| crystal | symmetry | system | theory | electronic specific heat coefficient [mJ/(mol K²)] |
|---|---|---|---|---|
| Pt₃Pd₂ | P3̄m1 | on the lattice of Pt3Au2 | PBEsol+DMFT | 23.735 |
| BaSrNb2O6 | Fm-3m | at 5 GPa | PBEsol+DMFT | 7.87 |